First-principles data

r2SCAN run on Sc5Ga3 (space group C2/m) finished: hydrostatic bulk modulus = 74.8 GPa